{"compound": "cubic HoRa2AsO6", "space_group": "Fm-3m, cubic", "method": "r2SCAN meta-GGA", "volume of the unit cell (Z = 4) [Å³]": 567.6}
{"compound": "rhombohedral WTi4C4N", "space_group": "R-3m, rhombohedral", "method": "r2SCAN meta-GGA", "volume of the unit cell (hexagonal axes, 30 atoms) [Å³]": 300.9}
{"compound": "trigonal SnRb2F6", "space_group": "P-3m1, trigonal", "method": "DFT (PBE)", "volume of the unit cell [Å³]": 164.0, "number of atoms in the cell": 9}
{"compound": "PBrCl8", "space_group": "Cm", "method": "r2SCAN+D4", "volume of the unit cell (20 atoms) [Å³]": 570.8}
{"compound": "monoclinic SnPbSTe", "space_group": "C2/m, monoclinic", "method": "r2SCAN meta-GGA", "remark": "doubtful: the cell's symmetry or starting geometry may have kept it from a lower structure", "volume of the unit cell (16 atoms) [Å³]": 469.5, "volume per atom [Å³]": 29.34}
{"compound": "rhombohedral Ca2Na2N", "space_group": "R-3m, rhombohedral", "method": "r2SCAN+rVV10", "volume of the unit cell (hexagonal axes) [Å³]": 427.7, "number of formula units Z": 3}
{"compound": "orthorhombic NbLaSr2O6", "space_group": "Amm2, orthorhombic", "method": "DFT (PBE)", "volume of the unit cell [Å³]": 367.3, "number of formula units Z": 2}
{"compound": "LiFe(SO4)(OH)", "space_group": "P21/c", "method": "r2SCAN+U", "volume of the unit cell (36 atoms) [Å³]": 366.8}